First-principles data

At the r²SCAN level, In$_3$Mo$_4$N$_8$ (P6$_3$/mmc) shows a cell volume per atom of 11.7 A^3/atom.
At the r²SCAN level, BaNi3Al2 (P6/mmm) shows an absolute value of the nuclear quadrupole coupling constant of nickel of 5.18 MHz, a frequency of the uppermost Ni NQR line of 2.67 MHz, a principal component of the electric field gradient at the aluminum site of -2.14 ×10²¹ V/m², an electric field gradient asymmetry η at the aluminum nucleus of 0.00, an absolute value of the nuclear quadrupole coupling constant of aluminum of 7.60 MHz and a frequency of the uppermost Al NQR line of 2.28 MHz.
According to a dielectric-dependent hybrid + spin-orbit coupling, the CaHf0.75Zr0.25O3/YScO3 interface, strained to CaHf0.75Zr0.25O3 (001) has a valence band discontinuity ΔE$_v$ (positive if higher in CaHf0.75Zr0.25O3) of -0.582 eV, a theoretical band gap E$_g$ of CaHf0.75Zr0.25O3 of 6.508 eV and a theoretical band gap E$_g$ of YScO$_3$ of 6.516 eV.
According to rVV10, orthorhombic Sb$_2$S$_3$ (+3% biaxial strain in the (001) plane) (remark: without LO-TO splitting) has a top zone-centre optical mode of 307 cm^-1.